{"formula": "RbAuS3", "sg": "C2/c", "xc": "r2SCAN+rVV10", "unit cell volume (20 atoms) [Å³]": 535.8}
{"formula": "tetragonal InNd₄S₉Sb", "sg": "P4₃2₁2", "xc": "PBE+D3", "unit cell volume (120 atoms) [Å³]": 2816}
{"formula": "hexagonal BCNa", "sg": "P6̄m2", "xc": "GAM", "cell volume (Z = 1) [Å³]": 28.80, "volume per atom [Å³]": 9.599}
{"formula": "alpha-Cl₂Mg", "sg": "R3̄m", "xc": "MACE-MPA-0+D3(BJ) (machine-learned potential)", "unit cell volume (hexagonal axes, 9 atoms) [Å³]": 197.0, "volume per atom [Å³]": 21.88}
{"formula": "hexagonal CrLiO₄Rb", "sg": "P6₃", "xc": "r²SCAN", "cell volume V [Å³]": 229.0, "number of formula units Z": 2, "volume per atom [Å³]": 16.36}
{"formula": "monoclinic HfO₁₄SnTi₂Y₄", "sg": "C2/m", "xc": "PBE", "volume of the unit cell [Å³]": 556.7, "number of atoms in the cell": 44}
{"formula": "trigonal Hf₃S₇SeSn", "sg": "P3m1", "xc": "rev-vdW-DF2", "unit cell volume (Z = 1) [Å³]": 270.8}
{"formula": "Ba2CdTeO6", "sg": "R-3", "xc": "PBE", "unit cell volume (hexagonal axes) [Å³]": 455.7, "number of atoms in the cell": 30}
{"formula": "wurtzite GaAs", "sg": "P63mc", "xc": "PBE+D3(BJ)", "conventional cell volume (Z = 2) [Å³]": 92.66}
{"formula": "trigonal AgPtSn₂", "sg": "P3̄m1", "xc": "PBE", "cell volume V (Z = 1) [Å³]": 89.83}
{"formula": "InGa3P2Sb2", "sg": "Cc", "xc": "PBEsol", "volume of the conventional unit cell (32 atoms) [Å³]": 816.1}
{"formula": "MoSi2-type PdTi₂", "sg": "I4/mmm", "xc": "LDA", "unit-cell volume (Z = 2) [Å³]": 90.39, "volume per atom [Å³]": 15.06}
{"formula": "Mn2AuNiSb2", "sg": "P-62m", "xc": "PET-OMat-S (machine-learned potential)", "cell volume (Z = 3) [Å³]": 336.8}
{"formula": "cubic NaRbS", "sg": "F4̄3m", "xc": "PBEsol", "unit cell volume (12 atoms) [Å³]": 375.3, "volume per atom [Å³]": 31.27}
{"formula": "Ba2PtSi", "sg": "R3m", "xc": "r²SCAN", "unit cell volume (hexagonal axes) [Å³]": 447.4, "number of formula units Z": 3}
{"formula": "orthorhombic InN₅Sc₄", "sg": "Immm", "xc": "PBEsol", "volume of the unit cell [Å³]": 229.6, "number of formula units Z": 2}
{"formula": "orthorhombic O₃SnSr", "sg": "Imma", "xc": "rigid-ion Morse (force field)", "volume of the conventional unit cell (20 atoms) [Å³]": 267.7, "volume per atom [Å³]": 13.38}
{"formula": "trigonal LaPtSb", "sg": "P3m1", "xc": "BEEF-vdW", "cell volume (3 atoms) [Å³]": 78.12}
{"formula": "TaZnAl2", "sg": "P4/mmm", "xc": "r²SCAN", "cell volume V (Z = 1) [Å³]": 60.94, "volume per atom [Å³]": 15.24}
{"formula": "beta′-AuZn", "xc": "PET-OMAD-S (machine-learned potential)", "unit-cell volume (2 atoms) [Å³]": 30.53, "volume per atom [Å³]": 15.27}
{"formula": "BaAu2Se2", "sg": "I41/amd", "xc": "HSE06", "cell volume (Z = 4) [Å³]": 607.4, "volume per atom [Å³]": 30.37}
{"formula": "CaTiN2", "sg": "I-42d", "xc": "r²SCAN", "cell volume V [Å³]": 229.8, "number of atoms in the cell": 16, "volume per atom [Å³]": 14.37}
{"formula": "orthorhombic AgGaMg₁₄", "sg": "Amm2", "xc": "r²SCAN", "cell volume V [Å³]": 687.0, "number of atoms in the cell": 32}
{"formula": "trigonal Ge₈MoO₄₈Te₇Zn₈", "sg": "P312", "xc": "r2SCANh", "cell volume [Å³]": 767.5, "number of formula units Z": 1, "volume per atom [Å³]": 10.66}
{"formula": "claudetite (As₂O₃)", "xc": "LDA", "unit-cell volume (Z = 4) [Å³]": 285.2}
{"formula": "monoclinic BiS₃Sb", "sg": "C2/m", "xc": "HSE06+D3", "volume of the unit cell [Å³]": 522.6, "number of formula units Z": 4}
{"formula": "tetragonal Be₃MgO₄", "sg": "I4̄2m", "xc": "r²SCAN", "unit cell volume (16 atoms) [Å³]": 126.8}
{"formula": "tetragonal Ag₂Hf₃Ta", "sg": "P4mm", "xc": "r²SCAN", "unit cell volume [Å³]": 118.0, "number of atoms in the cell": 6}
{"formula": "α-Sn", "sg": "Fd-3m", "xc": "LAK", "cell volume V (8 atoms) [Å³]": 304.5}
{"formula": "rocksalt FNa", "sg": "Fm3̄m", "xc": "PBEsol+D3(BJ)", "unit cell volume (8 atoms) [Å³]": 95.33}
{"formula": "trigonal BiIn₂Ni₂", "sg": "P3m1", "xc": "r²SCAN", "cell volume [Å³]": 195.0, "number of atoms in the cell": 10}
{"formula": "orthorhombic BiLi₇Se₂", "sg": "Immm", "xc": "r²SCAN", "unit cell volume [Å³]": 372.6, "number of formula units Z": 2}